Calculated properties

monoclinic Ca3ScZr2As6 in C2/m / r²SCAN / Ca 3d partial density of states at the Fermi level per eV per Ca atom: 0.098 / Sc 3d partial density of states at the Fermi level per eV per Sc atom: 0.11 / Zr 4d partial density of states at the Fermi level per eV per Zr atom: 0.13 / As 4s partial density of states at the Fermi level per eV per As atom: 0.002 / As 4p partial density of states at the Fermi level per eV per As atom: 0.31
orthorhombic BaInGa2 in Pnma / r²SCAN / Ba 5d partial density of states at the Fermi level per eV per Ba atom: 0.41 / In 5s partial density of states at the Fermi level per eV per In atom: 0.036 / In 5p partial density of states at the Fermi level per eV per In atom: 0.22 / Ga 4s partial density of states at the Fermi level per eV per Ga atom: 0.026 / Ga 4p partial density of states at the Fermi level per eV per Ga atom: 0.33
orthorhombic MgAu4In in Cmmm / r²SCAN / Au 5d partial density of states at the Fermi level per eV per Au atom: 0.060 / In 5s partial density of states at the Fermi level per eV per In atom: 0.14 / In 5p partial density of states at the Fermi level per eV per In atom: 0.34
tetragonal ScGe2 in I41/amd / r²SCAN / Sc 3d partial density of states at the Fermi level per eV per Sc atom: 0.56 / Ge 4s partial density of states at the Fermi level per eV per Ge atom: 0.031 / Ge 4p partial density of states at the Fermi level per eV per Ge atom: 0.27
tetragonal Ca5Zn3 in P4/mmm / r²SCAN / Ca 3d partial density of states at the Fermi level per eV per Ca atom: 0.75 / Zn 3d partial density of states at the Fermi level per eV per Zn atom: 0.007
tetragonal Ni9GeAs2 in P4/mmm / r²SCAN / Ni 3d partial density of states at the Fermi level per eV per Ni atom: 0.75 / Ge 4s partial density of states at the Fermi level per eV per Ge atom: 0.025 / Ge 4p partial density of states at the Fermi level per eV per Ge atom: 0.23 / As 4s partial density of states at the Fermi level per eV per As atom: 0.041 / As 4p partial density of states at the Fermi level per eV per As atom: 0.54
Ca2MnSi2 in C2/m / r²SCAN / Ca 3d partial density of states at the Fermi level per eV per Ca atom: 0.23 / Mn 3d partial density of states at the Fermi level per eV per Mn atom: 0.45 / Si 3p partial density of states at the Fermi level per eV per Si atom: 0.13
tetragonal MgPd4Zn2Ge in P4/mmm / r²SCAN / Pd 4d partial density of states at the Fermi level per eV per Pd atom: 0.24 / Zn 3d partial density of states at the Fermi level per eV per Zn atom: 0.007 / Ge 4s partial density of states at the Fermi level per eV per Ge atom: 0.13 / Ge 4p partial density of states at the Fermi level per eV per Ge atom: 0.48
orthorhombic Mg6Cu2Ag in Immm / r²SCAN / Cu 3d partial density of states at the Fermi level per eV per Cu atom: 0.041 / Ag 4d partial density of states at the Fermi level per eV per Ag atom: 0.021
Hf3TaNi2 in Fmm2 / r²SCAN / Hf 5d partial density of states at the Fermi level per eV per Hf atom: 0.80 / Ta 5d partial density of states at the Fermi level per eV per Ta atom: 0.91 / Ni 3d partial density of states at the Fermi level per eV per Ni atom: 0.27
monoclinic La7Rh4Pd in Cm / r²SCAN / La 5d partial density of states at the Fermi level per eV per La atom: 0.78 / La 4f partial density of states at the Fermi level per eV per La atom: 0.074 / Rh 4d partial density of states at the Fermi level per eV per Rh atom: 0.14 / Pd 4d partial density of states at the Fermi level per eV per Pd atom: 0.059
orthorhombic Ca4Cu3Al in Pmm2 / r²SCAN / Ca 3d partial density of states at the Fermi level per eV per Ca atom: 0.51 / Cu 3d partial density of states at the Fermi level per eV per Cu atom: 0.068 / Al 3p partial density of states at the Fermi level per eV per Al atom: 0.90
orthorhombic SrYAg10 in Pmmm / r²SCAN / Sr 4d partial density of states at the Fermi level per eV per Sr atom: 0.72 / Y 4d partial density of states at the Fermi level per eV per Y atom: 1.59 / Ag 4d partial density of states at the Fermi level per eV per Ag atom: 0.065
Sr2SnGeTe5 in Cmc21 / r2SCAN+rVV10 / Te 5p partial density of states at the Fermi level per eV per Te atom: 0.13
orthorhombic NiPd2Sb2 in Ibam / r²SCAN / Ni 3d partial density of states at the Fermi level per eV per Ni atom: 0.45 / Pd 4d partial density of states at the Fermi level per eV per Pd atom: 0.21 / Sb 5s partial density of states at the Fermi level per eV per Sb atom: 0.049 / Sb 5p partial density of states at the Fermi level per eV per Sb atom: 0.43
monoclinic MgFe3P2 in C2/m / r²SCAN / Fe 3d partial density of states at the Fermi level per eV per Fe atom: 0.54 / P 3p partial density of states at the Fermi level per eV per P atom: 0.12
tetragonal Nb2RhCu in P4/mmm / r²SCAN / Nb 4d partial density of states at the Fermi level per eV per Nb atom: 0.91 / Rh 4d partial density of states at the Fermi level per eV per Rh atom: 0.52 / Cu 3d partial density of states at the Fermi level per eV per Cu atom: 0.16
orthorhombic Ta3WIr4 in Pmmm / r²SCAN / Ta 5d partial density of states at the Fermi level per eV per Ta atom: 0.62 / W 5d partial density of states at the Fermi level per eV per W atom: 0.56 / Ir 5d partial density of states at the Fermi level per eV per Ir atom: 0.32
hexagonal K3MgIr2O9 in P63/mmc / r²SCAN / Ir 5d partial density of states at the Fermi level per eV per Ir atom: 0.52 / O 2p partial density of states at the Fermi level per eV per O atom: 0.19
rhombohedral MgIn3Sn3 in R-3 / r²SCAN / In 5s partial density of states at the Fermi level per eV per In atom: 0.15 / In 5p partial density of states at the Fermi level per eV per In atom: 0.31 / Sn 5s partial density of states at the Fermi level per eV per Sn atom: 0.089 / Sn 5p partial density of states at the Fermi level per eV per Sn atom: 0.48
orthorhombic La5PtZn2 in Pbam / r²SCAN / La 5d partial density of states at the Fermi level per eV per La atom: 1.05 / La 4f partial density of states at the Fermi level per eV per La atom: 0.12 / Pt 5d partial density of states at the Fermi level per eV per Pt atom: 0.20 / Zn 3d partial density of states at the Fermi level per eV per Zn atom: 0.011
tetragonal Co3Pt in I4/mmm / r²SCAN / Co 3d partial density of states at the Fermi level per eV per Co atom: 0.84 / Pt 5d partial density of states at the Fermi level per eV per Pt atom: 0.29
rhombohedral Ni3AuP8 in R-3 / r²SCAN / Ni 3d partial density of states at the Fermi level per eV per Ni atom: 0.42 / Au 5d partial density of states at the Fermi level per eV per Au atom: 0.14 / P 3p partial density of states at the Fermi level per eV per P atom: 0.19
orthorhombic In2Ga4Sn in Cmmm / r²SCAN / In 5s partial density of states at the Fermi level per eV per In atom: 0.10 / In 5p partial density of states at the Fermi level per eV per In atom: 0.30 / Ga 4s partial density of states at the Fermi level per eV per Ga atom: 0.10 / Ga 4p partial density of states at the Fermi level per eV per Ga atom: 0.30 / Sn 5s partial density of states at the Fermi level per eV per Sn atom: 0.085 / Sn 5p partial density of states at the Fermi level per eV per Sn atom: 0.30